First-principles data

Compound  Space group  Functional  Result
RuNiAl2  P4/mmm  DFT (LDA)  conventional cell volume 49.02 Å³; number of formula units Z 1
NaCaBr3  R-3  r2SCAN+rVV10  conventional cell volume (hexagonal axes, 30 atoms) 915.0 Å³; volume per atom 30.50 Å³
Li2MnNi4Ga3  R3m  DFT-r2SCAN  conventional cell volume (hexagonal axes, Z = 3) 360.9 Å³
CrTiO3  P-1  r2SCAN+U  conventional cell volume 102.7 Å³; number of atoms in the cell 10
Cd3SSe2  Imm2  PET-OMAD-S+D3(BJ) (machine-learned potential)  conventional cell volume 313.4 Å³; number of atoms in the cell 12; volume per atom 26.12 Å³
YMgAu2Al2  P-3m1  DFT-r2SCAN  conventional cell volume (6 atoms) 116.3 Å³
CsCuF4  I4/mcm  DFT-r2SCAN  conventional cell volume (Z = 4) 376.3 Å³
CdZnS2  Cm  DFT-PBEsol  conventional cell volume 348.7 Å³; number of atoms in the cell 16
Cs8In6Si7O26  P1  r2SCANh  conventional cell volume 793.8 Å³; number of atoms in the cell 47
YBiSe3  P2/m  DFT-PBE  conventional cell volume (Z = 2) 318.6 Å³
BaAg4Zn  P-6m2  optPBE-vdW  conventional cell volume (6 atoms) 138.6 Å³
La2Y2PtCu3  Cm  DFT-r2SCAN  conventional cell volume 749.6 Å³; number of formula units Z 4; volume per atom 23.43 Å³
Pt5GaP  P4/mmm  HSEsol  conventional cell volume (7 atoms) 102.4 Å³
NiAuGe2  Pmn21  PET-OMat-S (machine-learned potential)  conventional cell volume 137.1 Å³; number of atoms in the cell 8; volume per atom 17.14 Å³
Li7Si2  C2/m  DFT-PBE  conventional cell volume 272.5 Å³; number of formula units Z 2
TiCo8  I4/mmm  MEAM (force field)  conventional cell volume (Z = 2) 203.9 Å³; volume per atom 11.33 Å³
HfPd2Al  P63/mmc  DFT-PBEsol  conventional cell volume 132.0 Å³; number of formula units Z 2
TiGe2O6  C2  SevenNet-l3i5 (machine-learned potential)  conventional cell volume 294.3 Å³; number of formula units Z 2
Heusler UPd2In  -  DFT-r2SCAN  conventional cell volume (Z = 4) 322.1 Å³
LiCuAl2Se4  I-42m  PET-MAD-S 1.6 (machine-learned potential)  conventional cell volume 354.8 Å³; number of formula units Z 2
BaWO4  P21/m  DFT (LDA)  conventional cell volume 165.5 Å³; number of formula units Z 2
In2B2AsP3  P3m1  DFT-HSE06  conventional cell volume 142.9 Å³; number of formula units Z 1; volume per atom 17.87 Å³
BaCu2HfSe4  I222  DFT-r2SCAN  conventional cell volume 434.9 Å³; number of formula units Z 2; volume per atom 27.18 Å³
K2CuIn3Se6  C2/c  r2SCANh  conventional cell volume (96 atoms) 2822 Å³